First-principles data

Fe4PdAl5 [No. 123] | r²SCAN | ρλ figure of merit along the worst transport axis 64.8 ×10⁻¹⁶ Ω m²
Sc3PdIn3Ge2 [No. 189] | r²SCAN | ρλ figure of merit along the worst transport axis 30.8 ×10⁻¹⁶ Ω m²
La2HfCo [No. 62] | r²SCAN | ρλ figure of merit along the worst transport axis 31.1 ×10⁻¹⁶ Ω m²
ordered SrAu2In0.5Ga1.5 [No. 115] | r²SCAN | ρλ figure of merit along the worst transport axis 33.6 ×10⁻¹⁶ Ω m²